Simulation summary

Task: estimate the r2SCAN meta-GGA result for Fe4 Hf1 P12 in Im-3.
Answer: C<sub>11</sub> 367 GPa, C<sub>12</sub> 74.2 GPa and C<sub>44</sub> 126 GPa

Q: What does r2SCAN meta-GGA give for Al2 Ga1 La2 in C2/m?
A: The C<sub>11</sub> is 109 GPa, the C<sub>12</sub> is 36.7 GPa, the C<sub>13</sub> is 22.0 GPa, the C<sub>22</sub> is 72.8 GPa, the C<sub>23</sub> is 40.7 GPa and the C<sub>33</sub> is 98.2 GPa.

Task: estimate the r2SCAN meta-GGA result for Fe6 Pd1 Pt1 in Cmmm.
Answer: C<sub>44</sub> 65.0 GPa, C<sub>55</sub> 96.1 GPa and C<sub>66</sub> 94.3 GPa

Q: What does r2SCAN meta-GGA give for As1 Cs2 Na1 O4 in P2<sub>1</sub>/m?
A: The C<sub>44</sub> is 16.9 GPa, the C<sub>55</sub> is 21.2 GPa, the C<sub>66</sub> is 7.6 GPa, the C<sub>15</sub> is -0.3 GPa, the C<sub>25</sub> is 1.8 GPa and the C<sub>35</sub> is 3.8 GPa.

Q: What does r2SCAN meta-GGA give for Sc2AlF9 in P-3m1?
A: The C<sub>11</sub> is 176 GPa, the C<sub>12</sub> is 58.5 GPa, the C<sub>13</sub> is 91.3 GPa, the C<sub>33</sub> is 144 GPa, the C<sub>44</sub> is 91.7 GPa and the C<sub>14</sub> is -46.8 GPa.

Q: What does r2SCAN meta-GGA give for Mn1 S6 Sc2 Zr1 in R3?
A: The C<sub>11</sub> is 127 GPa, the C<sub>12</sub> is 62.5 GPa, the C<sub>13</sub> is 58.8 GPa, the C<sub>33</sub> is 132 GPa, the C<sub>44</sub> is 38.9 GPa and the C<sub>14</sub> is -2.3 GPa.

Q: What does r2SCAN meta-GGA give for Mg1 O5 Sn2 in Cmcm?
A: The C<sub>11</sub> is 253 GPa, the C<sub>12</sub> is 120 GPa, the C<sub>13</sub> is 93.6 GPa, the C<sub>22</sub> is 276 GPa, the C<sub>23</sub> is 78.3 GPa and the C<sub>33</sub> is 263 GPa.

Q: What does r2SCAN meta-GGA give for CaLa3Zn4 in P4/mmm?
A: The C<sub>11</sub> is 87.9 GPa, the C<sub>12</sub> is 16.9 GPa, the C<sub>13</sub> is 33.8 GPa, the C<sub>33</sub> is 70.8 GPa, the C<sub>44</sub> is 33.2 GPa and the C<sub>66</sub> is 20.3 GPa.